Computed values

r²SCAN gives rhombohedral BaAgAu2 [#166] an atomic volume of 26 Å³/atom.
vdW-DF-cx gives monoclinic PtNiSe4 [#10] an atomic volume of 19 Å³/atom.